First-principles data

* Ti3Sn11O7 (space group No. 4), gap: HSE06, wavelength: 365, period: 100, width: 30, height: 150: Meep, on r2SCAN wire-grid extinction ratio at 365 nm 40.1 dB, wire-grid transmittance at 365 nm 63 %